compound & symmetry & case & theory & surface energy [J/m2] \\
\hline
(101)-oriented Te$_3$SeO$_8$ surface & P-1, triclinic & O termination above O, Se, O, Te (out of Te$_2$O), TeO (out of Te$_2$O), 2 O, O, O and Te & r2SCAN+rVV10 & 0.61 \\
(110)-oriented ordered Mg$_{0.25}$Cd$_{0.75}$S surface & Pmn2$_1$, orthorhombic & - & r2SCAN+rVV10 & 0.57 \\
(101)-oriented TlSe-type In$_{0.5}$Ga$_{0.5}$Te surface & - & Te termination above InGa & r2SCAN+rVV10 & 0.46 \\
W2GeSi3 & P4mm & (102) surface & r²SCAN & 2.22 \\